monoclinic Sr₃UO₆ (P2₁/c, #14) by r2SCAN meta-GGA => phonon contribution to the entropy (T = 50 K) 26 J/(mol K), phonon contribution to the entropy (T = 100 K) 81 J/(mol K), phonon contribution to the entropy (T = 200 K) 182 J/(mol K), phonon contribution to the entropy (T = 298 K) 261 J/(mol K), phonon contribution to the entropy (T = 600 K) 419 J/(mol K), phonon contribution to the entropy (T = 1000 K) 543 J/(mol K)
hexagonal Hf₄ZnGaC₂ (P6̄m2, #187) by r2SCAN meta-GGA => hull distance 70 meV atom⁻¹, E_coh 6.35 eV/atom, D(E_F) 0.37 per eV per atom, unrenormalized Sommerfeld coefficient γ_0 6.96 mJ/(mol K²), theoretical density 11.14 g/cc, E_form (SOC) -0.727 eV/atom
orthorhombic YCo₂Si₄ (Pnma, #62) by r2SCAN meta-GGA => hull distance 92 meV atom⁻¹, E_coh 5.13 eV/atom, D(E_F) 0.24 per eV per atom, unrenormalized Sommerfeld coefficient γ_0 3.92 mJ/(mol K²), theoretical density 5.46 g/cc
ErAgUS4 (Imma) by r2SCAN+rVV10 (remark: 4f levels left out) => hull distance 33 meV atom⁻¹, D(E_F) 0.09 per eV per atom, unrenormalized Sommerfeld coefficient γ_0 1.47 mJ/(mol K²), theoretical density 6.13 g/cc, net moment of the non-4f electrons 2 μB per formula unit
1T'-MoTe₂ by PBEsol+DMFT => γ 2.529 mJ/(mol K²)
tetragonal ScMg₂In₅ (I4/mmm, #139) by r2SCAN meta-GGA => hull distance 68 meV atom⁻¹, E_coh 2.63 eV/atom, D(E_F) 0.44 per eV per atom, unrenormalized Sommerfeld coefficient γ_0 8.24 mJ/(mol K²), theoretical density 5.95 g/cc
cubic HfB₁₂ (Fm3̄m, #225) by r2SCAN meta-GGA => isochoric molar heat capacity at 50 K 18 J/(mol K), isochoric molar heat capacity at 100 K 42 J/(mol K), isochoric molar heat capacity at 200 K 104 J/(mol K), isochoric molar heat capacity at 298 K 164 J/(mol K), isochoric molar heat capacity at 600 K 261 J/(mol K), isochoric molar heat capacity at 1000 K 299 J/(mol K)
monoclinic Ba₂Au₂Sn (C2/c, #15) by r2SCAN meta-GGA => hull distance 38 meV atom⁻¹, E_coh 3.63 eV/atom, D(E_F) 0.20 per eV per atom, unrenormalized Sommerfeld coefficient γ_0 2.30 mJ/(mol K²), theoretical density 8.64 g/cc, E_form (SOC) -0.787 eV/atom
CrAl2 (Pnma) by r2SCAN meta-GGA => hull distance 65 meV atom⁻¹, E_coh 3.70 eV/atom, D(E_F) 0.43 per eV per atom, unrenormalized Sommerfeld coefficient γ_0 3.03 mJ/(mol K²), theoretical density 3.97 g/cc
tetragonal Zr₂Pt₂In (P4/mbm, #127) by r2SCAN meta-GGA => hull distance 14 meV atom⁻¹, E_coh 6.08 eV/atom, D(E_F) 0.44 per eV per atom, unrenormalized Sommerfeld coefficient γ_0 5.15 mJ/(mol K²), theoretical density 11.7 g/cc, E_form (SOC) -1.040 eV/atom
orthorhombic Ti₄N₃ (Cmmm, #65) by PBEsol+DMFT => γ 10.598 mJ/(mol K²)
hexagonal GdMg₂Cu₉ (P6₃/mmc, #194) by r2SCAN meta-GGA => hull distance 0.0 meV atom⁻¹, E_coh 3.70 eV/atom, D(E_F) 0.40 per eV per atom, unrenormalized Sommerfeld coefficient γ_0 11.3 mJ/(mol K²), theoretical density 7.52 g/cc